Calculations on trigonal Mo4 Nb2 W3 [P-3m1, No. 164] with r²SCAN yield a volume of 16.2 Å³/atom.
Calculations on tetragonal Ag2 Ca3 Sn1 [P4/mmm, No. 123] with r²SCAN yield a calculated band gap of 0.00 eV.
With r²SCAN, we obtain for trigonal O8 P2 Rb2 Ti1 [P-3, No. 147] a hole mass (in the ab plane) of 10 m_e.
With r2SCAN+U, we obtain for cubic Mn2 O7 Sm2 [Fd-3m, No. 227] a formation energy of -2.83 eV/atom.